DFT results

triclinic HfZrO4(110)/face-centered cubic Au(100) junction by r2SCAN+rVV10 (remark: an idealized interface; this method failed its lab check) => relaxed-ion A/C of the interface 1.2 m²/F, additional equivalent oxide thickness (EOT) including ionic relaxation 0.4 Å
monoclinic HfO2(10-1)/face-centered cubic Pt(100) junction by r2SCAN+rVV10 (remark: an idealized interface; this method failed its lab check) => relaxed-ion A/C of the interface 0.8 m²/F, additional equivalent oxide thickness (EOT) including ionic relaxation 0.3 Å